Au1 Li2 Sn1 (F-43m) was studied in r2SCAN, where its wavelength of the dip in reflectivity equals 520 nm and its reflectivity at the dip wavelength equals 6 %.

DyAl2Si2 (P-3m1) was studied in r2SCAN, where its wavelength of the dip in reflectivity equals 600 nm and its reflectivity at the dip wavelength equals 45 %.

Within r2SCAN, La2 Ni3 Rh1 (R-3m) is found to have a wavelength of the dip in reflectivity of 590 nm and a reflectivity at the dip wavelength of 51 %.

Within r2SCAN, Ba1 Ga1 P1 Rh2 (I4mm) is found to have a wavelength of the dip in reflectivity of 440 nm and a reflectivity at the dip wavelength of 40 %.